Simulation summary

| Formula | Symmetry | Case | Theory | Remark | Result |
|---|---|---|---|---|---|
| TiTa2Nb2 | C2/m, #12 | - | r2SCAN | - | N(E_F) with SOC 1.55 per eV per atom; E_coh (SOC) 6.46 eV per atom |
| Ni5Te | P-62m, #189 | - | r2SCAN | - | computed band-gap energy (incl. SOC) 0.00 eV |
| KSrAsO4·8H2O | I41md, #109 | - | r2SCAN | - | EFG V_zz (K) 1.04 ×10²¹ V/m²; quadrupole asymmetry parameter for potassium 0.52; magnitude of C_Q(K) 1.52 MHz; highest ν_NQR(K) 0.793 MHz; EFG V_zz (Sr) -3.68 ×10²¹ V/m²; quadrupole asymmetry parameter for strontium 0.95 |
| ScMgCuGa | F-43m, #216 | - | r2SCAN | - | lightness (L*) 72; color coordinate a* 4; CIELAB b* 3; C* (CIELAB color) 5 |
| Ba5O(O2)4 | C2/m, #12 | - | HSE06 | - | E_f -2.00 eV per atom |
| Sb(0001) (R-3m) contact to Bi2Se3(0001) (R-3m) | - | - | r2SCAN+rVV10 with HSE06 band edges | this method failed a lab check: a barrier's change between two metals on one substrate | hole barrier height 1.18 eV |
| BaFe2S3 | Pm, #6 | - | r2SCAN and PBEsol+U | - | vibrational frequency with the highest IR intensity 251 1/cm; maximum IR mode intensity 323 km/mol; sum of infrared (IR) band intensities 1328 km/mol |
| Nb5Pt4Au | P4/mmm, #123 | - | r2SCAN | - | E_f -0.59 eV per atom |
| K2TlBO3 | Pmmn, #59 | - | r2SCAN | - | E_f -1.86 eV per atom |
| Ag3P11 | Cm, #8 | holes | r2SCAN with spin–orbit coupling | The undoped crystal's own electrons and holes change the coefficient by 10 μV/K or more up to 10¹⁸ per cm³ at 900 K, and the second set's often at heavier doping and lower temperature too. Those values hang on the gap, and on giving electrons and holes the same relaxation time. r2SCAN usually makes a gap too narrow. HSE06 gives these bands a gap of 1.44 eV | (PF/τ)_max (300 K) 2.7 ×10¹⁰ W/(m K² s); (PF/τ)_max (600 K) 7.3 ×10¹⁰ W/(m K² s); (PF/τ)_max (900 K) 14 ×10¹⁰ W/(m K² s) |
| CaBeZn2S4 | P3m1, #156 | - | PET-OMat-S (machine-learned potential) | - | cell volume per atom 21.1 Å3/atom |
| pyrite-type SiAs2 | Pa-3 | - | r2SCAN | - | ε′(633 nm) 21; imaginary part of the dielectric function at 633 nm 20 |